When TaCaN2 (space group P6_3/mmc) is calculated with DFT-r2SCAN, the conventional cell volume (16 atoms) is 191.8 Å³ and the volume per atom is 11.99 Å³.
We ran DFT-r2SCAN on CdBi2Se4 (space group Fd-3m) and found that its volume of the unit cell (56 atoms) is 1710 Å³.
We ran PET-OMat-S (machine-learned potential) on CaMn2SbBi (space group P3m1) and found that its unit-cell volume (Z = 1) is 136.3 Å³.
We ran r2SCAN+D4 on Sb3Se4 (space group C2/m) and found that its unit cell volume is 390.3 Å³, its number of formula units Z is 2 and its volume per atom is 27.88 Å³.